Simulation summary

| Compound | Space group | Theory | Theoretical energy gap [eV] |
|---|---|---|---|
| Y3CoInS7 | P63 | PBEsol+DMFT | 0.0 |
| Sc2MoAs2S2 | R3m, No. 160 | r2SCAN | 0.0 |
| Ti2RuCoSi2 | Pmn21, No. 31 | mTASK | 0.0 |
| Al4BP5 | R3m, No. 160 | revTPSS | 1.2 |